Task: estimate the GGA-PBEsol result for K2PtS2 [Immm] (+3% biaxial strain in the (010) plane, other dimensions held).
Answer: calculated band gap 1.1 eV

Task: estimate the r²SCAN result for DyCuCd [P-62m].
Answer: colour CIELAB (L*) 78, colour CIELAB (a*) -6, colour CIELAB (b*) -3 and colour CIELAB (C*) 7

Task: estimate the r²SCAN+rVV10 result for monoclinic C7H7CoNO6 [C2/c].
Answer: energy above hull 146 meV/atom, cohesive energy 5.08 eV/atom and density 2.13 g/cm³

Q: What does r²SCAN give for tetragonal SrAu2Ge2 [P4/nmm]?
A: The permittivity at 633 nm (ε1) is -5.6 and the permittivity at 633 nm (ε2) is 11.